First-principles data

Zn3HgW2O8 (zinc mercury tungsten oxide) (#1), -2.4% uniaxial strain parallel to [001] by r2SCAN meta-GGA → lowest optical phonon at the zone centre (negative if imaginary) 30.50 cm⁻¹, mean electronic relative permittivity 6.442, long-wavelength refractive index (mean over directions) 2.538
MgS2 (Pnnm) by HISS+SOC → lowest optical phonon at the zone centre (negative if imaginary) 94.63 cm⁻¹
ordered Cd0.25Hg0.75Se (#160), P = 0.5 GPa by PET-MAD-S 1.6 (machine-learned potential) → lowest optical phonon at the zone centre (negative if imaginary) 17.73 cm⁻¹
BaCd3Te4 (barium cadmium telluride) (#123) by DFT (PBEsol) → lowest optical phonon at the zone centre (negative if imaginary) -54.12 cm⁻¹
NbMoN (niobium molybdenum nitride) (#129), biaxially strained by -1% in the (001) plane by DFT (PBEsol) → lowest optical phonon at the zone centre (negative if imaginary) 144.9 cm⁻¹
MgSbSe2Br (#12) by r2SCAN meta-GGA → lowest optical phonon at the zone centre (negative if imaginary) 43.61 cm⁻¹
Ga2AlPSb2 (#119) by DFT-LDA → lowest optical phonon at the zone centre (negative if imaginary) 61.51 cm⁻¹
Y2ZrO5 (yttrium zirconium oxide) (#63) by SevenNet-0 (machine-learned potential) → lowest optical phonon at the zone centre (negative if imaginary) -64.97 cm⁻¹
ordered CoGa0.75Al0.25 (#123) by SevenNet-0 (machine-learned potential) → lowest optical phonon at the zone centre (negative if imaginary) 91.85 cm⁻¹
Cd2HgBe2Se5 (cadmium mercury beryllium selenide) (#160), in the Cd2HgBe2S5 lattice by SevenNet-0+D3(BJ) (machine-learned potential) → lowest optical phonon at the zone centre (negative if imaginary) -39.29 cm⁻¹
aluminum niobate (AlNbO4) (#216) by BLYP → lowest optical phonon at the zone centre (negative if imaginary) 54.69 cm⁻¹
CoIrGe2 (cobalt iridium germanide) (#31), -1% uniaxial strain parallel to [010] by DFT (PBEsol) → lowest optical phonon at the zone centre (negative if imaginary) 75.63 cm⁻¹
Sr2Mg2SiGe (#99), under uniaxial strain of -2.25% in the [110] direction, other dimensions fixed by DFT (PBEsol) → lowest optical phonon at the zone centre (negative if imaginary) 95.49 cm⁻¹
Sc2RuNi intermetallic (#123), P = 20 GPa by r2SCAN meta-GGA → lowest optical phonon at the zone centre (negative if imaginary) 168.6 cm⁻¹
Cd3Mg3Se5Te (P3m1) by r2SCAN meta-GGA → lowest optical phonon at the zone centre (negative if imaginary) 22.34 cm⁻¹
FeB (P-6m2), +2.25% biaxial strain in the (11-20) plane by r2SCAN meta-GGA → lowest optical phonon at the zone centre (negative if imaginary) 531.2 cm⁻¹
Ba2Cd6BiSb (barium cadmium bismuth antimonide) (#38), in the Ba2In6BiSb lattice by r2SCAN meta-GGA → lowest optical phonon at the zone centre (negative if imaginary) 34.17 cm⁻¹
HfPdAgAl intermetallic (#216) by DFT (PBEsol) → lowest optical phonon at the zone centre (negative if imaginary) 99.92 cm⁻¹
rock-salt ScS (Fm-3m), -1.5% uniaxial strain along [001] by PET-MAD-S 1.6 (machine-learned potential) → lowest optical phonon at the zone centre (negative if imaginary) 319.0 cm⁻¹
Ba2CaSbBr2Cl (P4/mmm) by HISS → lowest optical phonon at the zone centre (negative if imaginary) -62.77 cm⁻¹
Cs4AuAgAs2 (cesium gold silver arsenide) (#12) by DFT (PBEsol) → lowest optical phonon at the zone centre (negative if imaginary) 36.33 cm⁻¹
Li2CdCl2Br2 (#65) by r2SCAN+D4 → lowest optical phonon at the zone centre (negative if imaginary) 62.02 cm⁻¹, mean electronic relative permittivity 3.293, long-wavelength refractive index (mean over directions) 1.815
Ti3Sn intermetallic (#221), +1% uniaxial strain parallel to [111] by HSE06 hybrid DFT → lowest optical phonon at the zone centre (negative if imaginary) 122.4 cm⁻¹
ordered In0.5Ga0.5Te (#140), -1% uniaxial strain parallel to [100] by MACE-MPA-0 (machine-learned potential) → lowest optical phonon at the zone centre (negative if imaginary) -31.24 cm⁻¹
gold(I) bromide (AuBr) (#12), in the AuI lattice by DFT-LDA → lowest optical phonon at the zone centre (negative if imaginary) 50.81 cm⁻¹
Ba2MgS2Br2 (I4/mmm), -2% biaxial strain in the (100) plane by r2SCAN meta-GGA → lowest optical phonon at the zone centre (negative if imaginary) 55.15 cm⁻¹, mean electronic relative permittivity 4.023, long-wavelength refractive index (mean over directions) 2.006
Zr2VN3 (Immm) by HSE06 hybrid DFT → lowest optical phonon at the zone centre (negative if imaginary) 178.9 cm⁻¹
K2NiF4-type rubidium tetrafluorozincate (#139) by DFT (PBEsol) → lowest optical phonon at the zone centre (negative if imaginary) 75.13 cm⁻¹, mean electronic relative permittivity 2.336, long-wavelength refractive index (mean over directions) 1.528, birefringence (extraordinary less ordinary index) -0.012
W8Pd intermetallic (#139) by EAM (force field) → lowest optical phonon at the zone centre (negative if imaginary) 102.3 cm⁻¹
Sc3YO (scandium yttrium oxide) (#221), P = 0.5 GPa by r2SCAN meta-GGA → lowest optical phonon at the zone centre (negative if imaginary) 171.9 cm⁻¹
MoTaCN (#157) by DFT (PBEsol) → lowest optical phonon at the zone centre (negative if imaginary) 130.8 cm⁻¹, resistivity from phonons at 300 K (in the basal plane) 28.34 μΩ cm, resistivity from phonons at 300 K (along c) 49.88 μΩ cm, electron-phonon coupling constant λ 0.200, electrons' mean free path at 300 K 10.48 nm
Al3BN2P2 (#115), biaxially strained by +1.6% in the (001) plane by HISS → lowest optical phonon at the zone centre (negative if imaginary) 197.8 cm⁻¹